Calculated properties

Cd2 In1 Li2 (P4/mbm, no. 127); r2SCAN; unit-cell volume (10 atoms) 199.3 Å³
GaNb3O9 (Pmc21); r²SCANh; volume of the conventional unit cell 311.2 Å³; number of formula units Z 2
Lu2BeO4 (Pnma); r2SCAN; conventional cell volume (28 atoms) 336.0 Å³
HfGeSiN4 (Pm); PET-OMAD-S+D3(BJ) (machine-learned potential); cell volume 171.8 Å³; number of formula units Z 2
Ga2 Pt1 Rh1 Ti2 (P-6m2, no. 187); LDA; volume of the unit cell 85.10 Å³; number of atoms in the cell 6
Zr2Cu5Zn12 (R-3m); r2SCAN; cell volume (hexagonal axes) 801.4 Å³; number of formula units Z 3; volume per atom 14.06 Å³
AgHS (Aem2); r²SCAN+D3(BJ) (remark: doubtful: it relaxed to a cell whose proportions differ from the given one's by over 8%); volume of the conventional unit cell (12 atoms) 217.4 Å³; volume per atom 18.12 Å³
chalcopyrite LiGaTe₂; PBE; cell volume V 491.8 Å³; number of formula units Z 4
TiIrZnCu (F-43m); rMS-RPBEl; cell volume (16 atoms) 223.0 Å³
Ge4 I4 O3 Rb8 S13 Sb4 (P1, no. 1); r²SCAN+rVV10; unit cell volume 1083 Å³; number of atoms in the cell 36; volume per atom 30.07 Å³
YNiB4 (I4/mmm); r²SCAN+rVV10; unit cell volume (48 atoms) 477.6 Å³; volume per atom 9.950 Å³
As4 Ga3 In1 (P-4m2, no. 115); MS2; cell volume V (8 atoms) 191.8 Å³; volume per atom 23.98 Å³